AsAlNP [Pmm2] was studied in PET-MAD-S 1.6 (machine-learned potential), where its unit cell volume equals 61.75 Å³ and its number of formula units Z equals 1.

Within PBE, YInN2 [R-3m] is found to have a unit cell volume (hexagonal axes, Z = 3) of 168.0 Å³ and a volume per atom of 14.00 Å³.

Within vdW-DF2, vacancy-ordered double perovskite rubidium hexachlorotellurate is found to have a unit cell volume (Z = 4) of 1148 Å³ and a volume per atom of 31.88 Å³.

Within r²SCAN+rVV10, K2U2PuTe6 [C2/m] is found to have a unit cell volume of 853.6 Å³, a number of formula units Z of 2 and a volume per atom of 38.80 Å³.

Within MACE-MPA-0 (machine-learned potential), CuSnAs2 [I-42d] is found to have a unit cell volume of 397.1 Å³, a number of atoms in the cell of 16 and a volume per atom of 24.82 Å³.

Within r2SCAN, SrAgNbO4 [Cc] is found to have a unit cell volume (Z = 4) of 414.1 Å³ and a volume per atom of 14.79 Å³.

SrSn2Se4 [Fdd2] was studied in PBEsol (remark: it relaxed far from the starting structure), where its unit cell volume equals 6485 Å³ and its number of atoms in the cell equals 224.

Within r2SCAN, Rh4PbAs3 [Imm2] is found to have a unit cell volume of 269.4 Å³ and a number of atoms in the cell of 16.